Simulation summary

[r²SCAN] La₅Sn₃As (P6₃/mcm): R at λ = 450 nm = 42 %, R at λ = 550 nm = 47 %, R at λ = 633 nm = 44 %, R at λ = 650 nm = 43 %
[r²SCAN] Sc₆CuP₂ (P-62m): R at λ = 450 nm = 33 %, R at λ = 550 nm = 41 %, R at λ = 633 nm = 48 %, R at λ = 650 nm = 50 %
[r²SCAN] Ta4Ir5 (I4/mmm): R at λ = 450 nm = 54 %, R at λ = 550 nm = 55 %, R at λ = 633 nm = 54 %, R at λ = 650 nm = 53 %
[r²SCAN] HfIrZn₁₁ (C2/m): R at λ = 450 nm = 52 %, R at λ = 550 nm = 54 %, R at λ = 633 nm = 58 %, R at λ = 650 nm = 58 %
[r²SCAN] PdAg4Zn15 (P4/mmm): R at λ = 450 nm = 74 %, R at λ = 550 nm = 76 %, R at λ = 633 nm = 78 %, R at λ = 650 nm = 78 %
[r²SCAN] Ag₃GeO₄ (P-43n): R at λ = 450 nm = 14 %, R at λ = 550 nm = 13 %, R at λ = 633 nm = 14 %, R at λ = 650 nm = 14 %